Computed values

When trigonal Pb6Se5Te (space group P3m1, #156) is calculated with revPBE (remark: doubtful: it includes the strain energy of another functional's geometry), the heat of formation is -0.47 eV/atom.
We ran r2SCANh on tetragonal MgBi2O6 (space group P42/mnm, #136) and found that its calculated energy gap is 0.97 eV. When MgBi2O6 (P42/mnm) is measured, the band gap is 1.8 eV (approximate, n-type conducting).
We ran PBE+D3(BJ) on a 2D sheet of 3R-MoSe2 (thickness of 2 layers) and found that its cleaving energy is 0.57 J/m².
When monoclinic PbPdNa (space group P21/m, #11) is calculated with GGA-PBEsol, the heat of formation is -0.22 eV/atom.